Simulation summary

Bi3Te2Se (P-3m1) by Boltzmann equation in r2SCAN+rVV10 => mean phonon Γ/ω (r2SCAN, 300 K) 2.8 %